tetragonal intermetallic Sc5Ir4Cu (space group P4/mmm, no. 123) by r²SCAN → field gradient Vzz (Cu) 0.54 ×10²¹ V/m², field gradient's asymmetry (Cu) 0.00, quadrupole coupling size (Cu) 2.86 MHz, highest NQR line (Cu) 1.43 MHz
orthorhombic magnesium tin silicide (Mg6Sn2Si) (space group Immm, no. 71), conduction electrons by HSE06 + SOC → highest power factor over relaxation time (300 K) 27 ×10¹⁰ W/(m K² s), highest power factor over relaxation time (600 K) 76 ×10¹⁰ W/(m K² s), highest power factor over relaxation time (900 K) 130 ×10¹⁰ W/(m K² s)
triclinic ordered GaI0.5Cl0.5Br2 (space group P1, no. 1) by PET-OMat-S+D3(BJ) (machine-learned potential) → volume 28.8 Å³/atom
Sr4Ga(CN2)N3 (space group P21/c) by r²SCAN → electrons per atom (filled shells, N 2p) 4.4, band centre from the valence band top (filled shells, N 2p) -2.55 eV
monoclinic Ba2BiSbO6 (space group C2/m, no. 12), free holes by HSE06 + SOC → Seebeck coefficient at 600 K (doping 1e+18 per cm³) 678 μV/K, Seebeck coefficient at 600 K (doping 1e+19 per cm³) 480 μV/K, Seebeck coefficient at 600 K (doping 1e+20 per cm³) 286 μV/K, Seebeck coefficient at 600 K (doping 1e+21 per cm³) 108 μV/K
orthorhombic Ag2ZnSeBr2 (space group Cmc21, no. 36) by r2SCAN + SOC → valence spin splitting 0.00 meV, conduction spin splitting 0.00 meV
orthorhombic Ca3GeO4Cl2 (space group Pnma, no. 62) by r²SCAN → mean phonon frequency (Ca) 200 cm-1, mean phonon frequency (Ge) 297 cm-1, mean phonon frequency (O) 431 cm-1, mean phonon frequency (Cl) 147 cm-1
Ba2CaAg6 (space group P6/mmm) by r²SCAN (remark: metallic, and in good metals electrons carry most of the heat) → bulk over shear modulus 2.47, longitudinal sound speed 3.05 km/s, transverse sound speed 1.56 km/s, mean sound speed 1.75 km/s, Debye temperature 172 K, minimum lattice thermal conductivity 0.38 W/(m K)
LaMgAgGe2 (space group I-4m2) by r²SCAN → electrons per atom (filled shells, La 5d) 2.2, band centre from the Fermi level (filled shells, La 5d) -2.65 eV, electrons per atom (filled shells, La 4f) 0.2, band centre from the Fermi level (filled shells, La 4f) -1.66 eV, electrons per atom (filled shells, Ag 4d) 9.8, band centre from the Fermi level (filled shells, Ag 4d) -5.57 eV
monoclinic Ce2MnO2Te2 (space group C2/m, no. 12) by r²SCAN → distance to the next valence band of its spin 0.00 eV
βII-lithium manganese silicate by r2SCAN+U and HSE06 → elastic constant (C11) 205 GPa, elastic constant (C12) 78.6 GPa, elastic constant (C13) 74.6 GPa, elastic constant (C22) 131 GPa, elastic constant (C23) 43.7 GPa, elastic constant (C33) 156 GPa
monoclinic nickel germanide (Ni7Ge8) (space group P2/m, no. 10) by r²SCAN → unscreened plasma energy of free electrons 4.22 eV, least unscreened plasma energy over polarisations 2.51 eV, lowest plasmon 18.73 eV, plasmonic quality −ε1/ε2 at 633 nm 0.09, sunlight absorbed by an opaque piece 41 %, daylight through a 10 nm film 24 %
YAgTe2 (space group P-421m) by r2SCAN+rVV10 → density 6.40 g/cm³, energy above competing phases 2 meV/atom, cohesive energy 4.21 eV/atom; vs experiment: density 6.45 g/cm³ (tetragonal, AgGdTe2 type, X-ray)
monoclinic C5H5NO3SZn (space group P21/c, no. 14) by r2SCAN+rVV10 → shear modulus 7.8 GPa, Young's modulus 20.3 GPa, Poisson ratio 0.30, density 2.22 g/cm³, hydrostatic bulk modulus 12.5 GPa, universal anisotropy index 4.9
cubic scandium cobalt ruthenium silicide (ScCoRuSi) (space group F-43m, no. 216) by r²SCAN → absorption of a small sphere in water (400 to 700 nm) 11 μm²/μm³, absorption of a small sphere in water (700 to 1350 nm) 3.4 μm²/μm³
monoclinic potassium vanadium bromide (K2VBr6) (space group C2/m, no. 12) by r2SCAN+U+rVV10 → electron mass (at 8° from c) 0.60 m_e, electron mass (at 8° from the normal to the bc plane) 2.3 m_e, electron mass (along b) 13 m_e
rhombohedral CuInO2(01-12) covered by cubic SrTl(100) by r2SCAN+rVV10 with HSE06 band edges (remark: this method failed a lab check: a barrier's change between two metals on one substrate) → electron barrier -0.00728 eV, hole barrier 1.69 eV
K3TeCl (space group P21/m) by r2SCAN+rVV10 → density 2.40 g/cm³, energy above competing phases 56 meV/atom, cohesive energy 2.90 eV/atom
orthorhombic Zr4BN (space group Imma, no. 74) by r²SCAN → resistivity at 300 K (a) 27 μΩ cm, resistivity at 300 K (b) 35 μΩ cm, resistivity at 300 K (c) 36 μΩ cm
Rb2Na2Pb4SbAs3 (space group Cm) by PET-MAD-S 1.6 (machine-learned potential) → transverse speed of sound in a polycrystal 1.481 km/s, elastic Debye temperature 152.8 K
orthorhombic Y2Co2SiC (space group Immm, no. 71) by r²SCAN → field gradient Vzz (Si) -5.26 ×10²¹ V/m², field gradient's asymmetry (Si) 0.75, field gradient Vzz (C) -2.47 ×10²¹ V/m², field gradient's asymmetry (C) 0.38
orthorhombic intermetallic Sc11Ir4Al9 (space group Cmmm, no. 65) by r²SCAN → unscreened plasma energy of free electrons 2.70 eV, least unscreened plasma energy over polarisations 1.63 eV, lowest plasmon 14.74 eV, plasmonic quality −ε1/ε2 at 633 nm 0.06, sunlight absorbed by an opaque piece 42 %, daylight through a 10 nm film 25 %
Ti2NbMo5 (space group I4/mmm) by r²SCAN → bulk modulus 215 GPa
orthorhombic titanium tantalum oxide (TiTaO4) (space group Cmm2, no. 35) by HSE06 → computed band gap 1.77 eV
hexagonal intermetallic Mg3IrIn3 (space group P63/mmc, no. 194) by r²SCAN → states at the Fermi level 0.41 per eV per atom
trigonal neodymium oxyselenide (space group P-3m1, no. 164) by r²SCAN (remark: 4f levels left out) → energy above hull 0.0 meV/atom, density 6.78 g/cm³
tetragonal intermetallic Sr2Ag3AuGa4 (space group P-4m2, no. 115) by r²SCAN → interband ε2 (3 eV) 4.3, interband ε2 (5 eV) 5.3
rhombohedral AgV2(PO4)3 (space group R-3c, no. 167) by r2SCAN+U shifted to the HSE06 gap → refractive index at long wavelengths 2.00, electronic permittivity 4.01, refractive index at 589 nm 2.20, birefringence at long wavelengths 0.114, birefringence at 589 nm 0.248, onset of direct absorption at 1 per μm 2.45 eV
monoclinic barium gadolinium copper sulfide (Ba2GdCu5S6) (space group C2/m, no. 12) by r²SCAN → band centre from the valence band top (filled shells, Cu 3d) -2.17 eV, electrons per atom (filled shells, S 3p) 5.1, band centre from the valence band top (filled shells, S 3p) -3.58 eV
monoclinic Rb2Zn3(SeO3)4 (space group P21/c, no. 14) by rVV10 → formation energy -1.30 eV/atom
epsilon-Hf3N2 by r²SCAN → depth of absorption at 30.4 nm by TDDFT 5.8 nm, depth of absorption at 58.4 nm by TDDFT 9.8 nm, reflectance at 30.4 nm by TDDFT 4.39 %, reflectance at 58.4 nm by TDDFT 12.5 %
Co2InGa (space group P4/mmm) by r²SCAN → volume 13.5 Å³/atom